Simulation summary

* KTlGeCl5Br in Imm2, orthorhombic: rev-vdW-DF2 unit cell volume 482.2 Å³, number of atoms in the cell 18
* Y2CoHfO6 in P21/c, monoclinic: r2SCAN+U+rVV10 unit cell volume (20 atoms) 241.6 Å³, volume per atom 12.08 Å³
* Sb in Imma, orthorhombic: r2SCAN+D3(BJ) unit cell volume 120.0 Å³, number of atoms in the cell 4
* Al3PAs2 in I-4m2, tetragonal: RPBE unit cell volume (12 atoms) 276.8 Å³
* Sn4As3 in R-3m, rhombohedral: PBE0 unit cell volume (hexagonal axes, 21 atoms) 538.4 Å³
* Ni3GeSe4 in Pmm2: DFT (r2SCAN) unit cell volume (8 atoms) 158.3 Å³
* Pt3Se4Te2 in P3m1, trigonal: PBE+D3(BJ) unit cell volume 189.2 Å³, number of formula units Z 1
* V5Cr in P-3m1, trigonal: DFT (r2SCAN) unit cell volume (Z = 1) 79.26 Å³, volume per atom 13.21 Å³
* TiHf2S6 in P-3m1: PBE+D3(BJ) unit cell volume 183.6 Å³, number of atoms in the cell 9
* Ca4MgSe5 in R-3m, rhombohedral: DFT (PBEsol) unit cell volume (hexagonal axes) 728.4 Å³, number of formula units Z 3, volume per atom 24.28 Å³
* Re6CoPd in P-6m2: DFT (r2SCAN) unit cell volume (Z = 1) 112.3 Å³, volume per atom 14.04 Å³
* CsCuCdSb4 in I-4m2, tetragonal: r2SCAN+rVV10 unit cell volume 469.4 Å³, number of atoms in the cell 14
* SrCa2P2 in P-3m1, trigonal: r2SCAN+rVV10 unit cell volume 141.5 Å³, number of atoms in the cell 5
* ordered GaP0.5As0.5 in P3m1, trigonal: DFT (PBEsol) unit cell volume (4 atoms) 85.30 Å³, volume per atom 21.32 Å³
* SnPb2HgSeTe3 in Pm, monoclinic: SevenNet-0 (machine-learned potential) unit cell volume (Z = 1) 265.6 Å³
* Co2P5O16 in P2/c: r2SCAN+U unit cell volume 581.0 Å³, number of atoms in the cell 46
* MoWN2 in Pmm2: DFT (PBEsol) unit cell volume 40.07 Å³, number of formula units Z 1
* Y3Ru2In in P4/mmm, tetragonal: DFT (PBEsol) unit cell volume 127.3 Å³, number of formula units Z 1
* TaCrAlC in P63mc, hexagonal: DFT (r2SCAN) unit cell volume (Z = 2) 101.5 Å³
* TaO2F in P42/mmc, tetragonal: DFT (PBEsol) unit cell volume (Z = 2) 120.2 Å³
* CsCl-type CsI in Pm-3m, cubic: MS2 unit cell volume 98.86 Å³, number of atoms in the cell 2
* Dy2Ga2Al in C2/m: DFT (r2SCAN) unit cell volume 430.2 Å³, number of atoms in the cell 20
* rock-salt SrSe in Fm-3m: DFT (PBE) unit cell volume (8 atoms) 249.5 Å³
* AgVI3 in R-3, rhombohedral: r2SCAN+U+rVV10 unit cell volume (hexagonal axes, Z = 6) 958.8 Å³, volume per atom 31.96 Å³